Computed values

We ran DFT (r2SCAN) on tetragonal NiRh4Pt4 (#139) and found that its L* is 90, its a* is 0.00, its CIE 1976 b* coordinate is 3 and its chroma (C*_ab) is 3.
When rhombohedral Tl2MgCr3F12 (#166) is calculated with r²SCAN+U, the Cr-site V_zz is 1.96 ×10²¹ V/m², the EFG asymmetry parameter η at the Cr site is 0.23, the absolute value of eQV_zz/h at the chromium nucleus is 7.12 MHz and the highest-frequency Cr NQR line is 3.59 MHz.
When hexagonal Zr2RuGa3(11-20) surface (#194) is calculated with DFT (r2SCAN), the surface energy γ is 1.70 J/m2.
When PdAu2F8 (C2/m) is calculated with hybrid DFT (HSE06), the calculated band gap is 1.43 eV.